Calculated properties

Crystal; Symmetry; Theory; Cell volume (16 atoms) [Å³]; Volume per atom [Å³]
monoclinic ordered In₀.₂₅Ga₀.₇₅As; Cm; PET-OMAD-S (machine-learned potential); 384.8; 24.05